Computed values

HSE gives Zn3Se2S (space group Cc) a magnetic moment of 0.00 μB/formula unit.
r2SCAN+rVV10 predicts that tetragonal YOCl has a magnetic moment of 0.00 μB per formula unit.
r²SCAN gives CaZnSbH (space group R-3m) a magnetic moment per formula unit of 0.00 μB.
r²SCAN predicts that rhombohedral CrCl3 (space group R-3) has a total spin moment of 0.00 μB per formula unit.
r2SCAN+U gives TiTaO3 (space group P1) a net moment of 0.03 μB/formula unit.
r²SCAN gives Fe4PtNi (space group Pmmm) (remark: doubtful: it relaxed to a cell whose proportions differ from the given one's by over 8%) a magnetic moment per formula unit of 12.99 μB.
r2SCAN+U gives RaLaMn2O6 (space group P4/mmm) a net moment of 7.0 μB/formula unit.
r²SCAN predicts that Co2PtPd (space group P4/mmm) has a magnetic moment of 5.01 μB/formula unit.